| Compound | Space group | Functional | Remark | Total magnetic moment [μB per formula unit] |
|---|---|---|---|---|
| Ga₃N₅Ra₃ | C2/c | r2SCAN meta-GGA | - | 0.00 |
| VS | P1 | r2SCAN+rVV10 | - | 0.00 |
| F₃O₂V₂ | Cc | r2SCAN+U | - | 0.00 |
| Fe₃In | Pm-3m | DFT (PBEsol) | - | 7.01 |
| Rb4Ge3Si | P-43n | r2SCAN meta-GGA | - | 0.00 |
| Br₃Cs₂F₃Sn | P2₁3 | r2SCAN meta-GGA | - | 0.00 |
| SrPtGe2 | Immm | r2SCAN meta-GGA | - | 0.00 |
| Np₂Rb₃S₆Th | C2/m | r2SCAN+rVV10 | - | 0.00 |
| La₅Ni₂Si₃ | Cmcm | r2SCAN meta-GGA | - | 0.00 |
| CaMnPd | Imma | DFT (PBEsol) | not the ground state | 3.66 |
| BCaCo₃ | Pm-3m | r2SCAN+rVV10 | another spin order may be lower | 4.09 |
| BeF₄K₂ | Fd-3m | r2SCAN meta-GGA | - | 0.00 |